DFT results

Within r2SCAN + SOC, orthorhombic CoIn2Sn (Cmcm, orthorhombic) is found to have a spin magnetization of 0.08 T.
hexagonal Sc3Zr3FeSb2 (P-62m, hexagonal) was studied in r2SCAN + SOC, where its spin magnetization equals 0.08 T.
tetragonal Fe4Ni5 (I4/mmm, tetragonal) was studied in r2SCAN + SOC, where its spin magnetization equals 1.81 T.
ScTaVO6 (P42nm) was studied in r2SCAN + SOC, where its spin magnetization equals 0.12 T.
TiFePd2 (P4/mmm) was studied in r2SCAN + SOC, where its spin magnetization equals 0.37 T.
tetragonal Ni12Ga3Si (P4/mmm, tetragonal) was studied in r2SCAN + SOC, where its spin magnetization equals 0.22 T.
tetragonal FeGa4Al (I4/mcm, tetragonal) was studied in r2SCAN + SOC, where its spin magnetization equals 0.21 T.
Within r2SCAN + SOC, Sc2Fe3Cu (P63/mmc) is found to have a spin magnetization of 0.74 T.
MnPdAs (Pnma) was studied in r2SCAN + SOC, where its spin magnetization equals 0.97 T.
Within r2SCAN + SOC, orthorhombic Ti6TaCo5 (Immm, orthorhombic) is found to have a spin magnetization of 0.19 T.
Within r2SCAN + SOC, orthorhombic Fe5Co3 (Immm, orthorhombic) is found to have a spin magnetization of 2.48 T.
Within r2SCAN + SOC, cubic CoNi7 (Fm-3m, cubic) is found to have a spin magnetization of 0.95 T.